DFT results

β-PbO in Pbcm, orthorhombic, gap: HSE06, wavelength: 589, thickness: 500 by r2SCAN+rVV10 with independent particles and HSE06's gap, at long wavelengths -> long-wavelength refractive index (IPA) 2.46, IPA birefringence Δn(0) in the static limit 0.087; vs expt.: refractive index 2.61 (massicot, at 589 nm), size of the birefringence 0.2 (massicot, at 671 nm, greatest minus least index, Li light)
SnHf$_2$GeTe$_6$ in Cm, monoclinic, gap: G0W0, wavelength: 1064, thickness: 500 by r2SCAN+rVV10 with independent particles and G0W0's gap, at long wavelengths -> long-wavelength refractive index (IPA) 3.61, IPA birefringence Δn(0) in the static limit 0.400